{"formula": "SiPN₃", "sg": "Cc", "xc": "first-order quasi-harmonic phonons in HSE06 (with r2SCAN's k-mesh correction)", "thermodynamic Grüneisen parameter at 300 K calculated with the HSE06 hybrid functional": 0.28, "HSE06-calculated thermal pressure slope α_V·K_T at 300 K [MPa/K]": 0.54, "HSE06 bulk modulus (Reuss average) at 300 K [GPa]": 152.1, "isobaric molar heat capacity at 300 K using the HSE06 hybrid functional [J/(mol K)]": 65.5, "HSE06 volume at 300 K including vibrational effects [Å³/atom]": 11.30, "fraction of the positive contribution to thermal expansion canceled by modes with negative Grüneisen parameters at 300 K (HSE06) [%]": 28}